DFT results

[hybrid DFT (HSE06)] amorphous Sc2O3, Y on Sc's site (remark: this method missed its lab check; a learned potential made the glass; only 3 of 6 sites gave a value): std. dev. over sites, vertical level vs. VBM, +1 → 0 = 0.59 eV